First-principles data

We ran DFT (LDA) on a substitutional Bi impurity at the Te site (site 1 of 2) in Ge$_6$S$_3$SeTe$_2$ in P1, #1 (1 in 4) and found that its substitution energy E$_{sub}$ is 0.9 eV.

We ran PET-OMat-S (machine-learned potential) on a substitutional Ge impurity at the As site (site 2 of 2) in Al$_5$As$_4$Sb in Cm, #8 (1 in 12) and found that its substitution energy E$_{sub}$ is 1.5 eV.

When Br substituting for Se (next to 4 Hg) in Hg3Zn5S5Se3 in P3m1 (1 in 9) is calculated with r²SCAN+D3(BJ), the substitution energy E$_{sub}$ is 0.1 eV.

We ran DFT-HSE06 on a substitutional Cl impurity at the O site in a sheet of tellurium trioxide (TeO$_3$) (1 in 24) (remark: doubtful: it includes the strain energy of another functional's geometry) and found that its substitution energy E$_{sub}$ is 2.4 eV.

When a substitutional Cd impurity at the Zn site (next to 2 Ga and 1 Zn) in Ba$_3$Zn$_4$Ga$_2$ in C2/m, #12 (1 in 12) is calculated with DFT-PBEsol, the substitution energy E$_{sub}$ is -0.1 eV.

We ran DFT-r2SCAN on a substitutional Sb impurity at the Mg site in magnesium cyanamide (MgCN$_2$) in P6$_3$/mmc, #194 (1 in 18) and found that its substitution energy E$_{sub}$ is 6.8 eV.

When a substitutional Ti impurity at the Mo site in scheelite-type calcium molybdate in I4$_1$/a, #88 (1 in 8) is calculated with SCAN+rVV10 (remark: doubtful: it includes the strain energy of another functional's geometry), the substitution energy E$_{sub}$ is 2.1 eV.

When a substitutional Au impurity at the Ti site in Ti$_6$Ir$_7$Al$_{16}$ in Fm-3m, #225 (1 in 6) is calculated with DFT-PBEsol, the substitution energy E$_{sub}$ is -0.4 eV.